| Compound | Space group | System | Method | Result | experiment |
|---|---|---|---|---|---|
| tetragonal ThIrSi3 | I4mm, no. 107 | element: Ir | PBEsol, harmonic | ratio of the lowest phonon gap's upper edge to its lower (1 if there is no gap) by PBEsol 1.2; zero-point energy by PBEsol 41.1 meV per atom; vibrational entropy at 298 K by PBEsol 147.0 J/(mol K); mean frequency of Ir's vibrations by PBEsol 135 cm⁻¹; mean force constant of Ir by PBEsol 275 N/m; root-mean-square displacement of Ir along one axis at 0 K by PBEsol 0.0282 Å | - |
| LaYAu | Pnma | - | PBEsol, quasi-harmonic to first order, at constant pressure, with the electrons' part, if any | heat capacity at constant pressure at 300 K by PBEsol 76.5 J/(mol K) | - |
| trigonal ordered Ga0.75Al0.25P | P3m1, no. 156 | - | PBEsol | entropy at 298.15 K 50.46 J/(mol K) | - |
| hexagonal Cs3TeS3Cl | P63mc, no. 186 | temperature: 300 | PET-MAD, anharmonic (SCPH), at 300 K, on a structure that the potential relaxed and DFT didn't | volume at 300 K by SCPH in a learned potential 43.67 Å³ per atom; vibrational entropy at 300 K by SCPH in a learned potential 378.4 J/(mol K) | - |
| chalcopyrite Ga2PAs | I-42d | - | PET-OMAD-S (machine-learned potential) | lowest optical phonon at the zone centre (negative if imaginary) 77.26 cm⁻¹; mean linear thermal expansion coefficient at 300 K 3.941 10⁻⁶/K; mean Grüneisen parameter at 300 K 0.475; heat capacity at constant pressure at 300 K 90.72 J/(mol K); entropy at 298.15 K 121.92 J/(mol K) | GaP0.5As0.5 (alloy, F-43m): linear thermal expansion coefficient 5.91 10⁻⁶/K (lattice constant measurements) |
| In2AlAs3 | P3m1 | - | PBEsol | lowest optical phonon at the zone centre (negative if imaginary) 39.89 cm⁻¹; mean linear thermal expansion coefficient at 300 K 4.398 10⁻⁶/K; thermal expansion coefficient across the c axis at 300 K 4.252 10⁻⁶/K; thermal expansion coefficient along the c axis at 300 K 4.690 10⁻⁶/K; mean Grüneisen parameter at 300 K 0.543; heat capacity at constant pressure at 300 K 140.04 J/(mol K) | - |
| rhombohedral Y3ScO6 | R-3, no. 148 | - | PBEsol, harmonic | ratio of the lowest phonon gap's upper edge to its lower (1 if there is no gap) by PBEsol 1; zero-point energy by PBEsol 61.4 meV per atom; vibrational entropy at 298 K by PBEsol 191 J/(mol K); harmonic heat capacity at 298 K by PBEsol 199 J/(mol K) | - |
| B2 CoAl | Pm-3m | - | PBEsol | mean linear thermal expansion coefficient at 300 K 9.136 10⁻⁶/K; mean Grüneisen parameter at 300 K 1.666; heat capacity at constant pressure at 300 K 43.90 J/(mol K); entropy at 298.15 K 42.22 J/(mol K) | standard entropy 54.4 J/(mol K) (cubic, 298 K) |
| monoclinic trizinc divanadate (Zn3V2O8) | P21/c, no. 14 | - | a learned potential, quasi-harmonic to first order, at constant pressure, on a structure that the potential relaxed and DFT didn't | heat capacity at constant pressure at 300 K by a learned potential 247 J/(mol K) | - |
| tetragonal Lu5ScGa10O24 | I-4c2, no. 120 | - | a learned potential, harmonic, at constant volume, on a structure that the potential relaxed and DFT didn't | harmonic heat capacity at 298 K by a learned potential 744 J/(mol K) | - |
| AlB2-type ScB2 | P6/mmm | at 10 GPa | PBEsol | entropy at 298.15 K 30.78 J/(mol K) | - |
| layered LiRhO2 | - | - | PET-OMAD-S (machine-learned potential) | lowest optical phonon at the zone centre (negative if imaginary) 166.5 cm⁻¹; mean linear thermal expansion coefficient at 300 K 14.02 10⁻⁶/K; thermal expansion coefficient across the c axis at 300 K 15.93 10⁻⁶/K; thermal expansion coefficient along the c axis at 300 K 10.22 10⁻⁶/K; mean Grüneisen parameter at 300 K 1.385; heat capacity at constant pressure at 300 K 79.20 J/(mol K) | - |
| tetragonal NaZnAs | P4/nmm, no. 129 | - | PBEsol | lowest optical phonon at the zone centre (negative if imaginary) 69.02 cm⁻¹; mean linear thermal expansion coefficient at 300 K 22.11 10⁻⁶/K; thermal expansion coefficient across the c axis at 300 K 20.86 10⁻⁶/K; thermal expansion coefficient along the c axis at 300 K 24.63 10⁻⁶/K; mean Grüneisen parameter at 300 K 1.406; heat capacity at constant pressure at 300 K 73.86 J/(mol K) | - |
| cubic Pb2Si | Fm-3m, no. 225 | - | PBEsol | lowest optical phonon at the zone centre (negative if imaginary) 76.11 cm⁻¹; mean linear thermal expansion coefficient at 300 K 13.86 10⁻⁶/K; mean Grüneisen parameter at 300 K 1.358; heat capacity at constant pressure at 300 K 75.42 J/(mol K); entropy at 298.15 K 156.18 J/(mol K) | - |
| calcite-type nitrate of soda (NaNO3) | - | - | PBEsol | lowest optical phonon at the zone centre (negative if imaginary) 68.01 cm⁻¹; mean linear thermal expansion coefficient at 300 K 38.15 10⁻⁶/K; mean Grüneisen parameter at 300 K 1.390; heat capacity at constant pressure at 300 K 87.05 J/(mol K); entropy at 298.15 K 112.70 J/(mol K) | heat capacity 22.24 cal/(mol K) (II, 298 K), standard entropy 27.8 cal/(mol K) (soda niter, 298 K) |
| trigonal BaTlPbH | P3m1, no. 156 | element: Ba | a learned potential, harmonic, on a structure that the potential relaxed and DFT didn't | ratio of the lowest phonon gap's upper edge to its lower (1 if there is no gap) by a learned potential 1.14; zero-point energy by a learned potential 43.7 meV per atom; vibrational entropy at 298 K by a learned potential 163.6 J/(mol K); mean frequency of Ba's vibrations by a learned potential 74 cm⁻¹; root-mean-square displacement of Ba along one axis at 298 K by a learned potential 0.127 Å | - |